First-principles data

PET-OMAD-S (machine-learned potential) run on tetragonal Ru2AlGe (P4/mmm) (remark: doubtful: the cell and its end members may not have kept one structure) finished: mixing enthalpy with respect to Pm-3m RuAl and Pm-3m RuGe = -55.46 meV per atom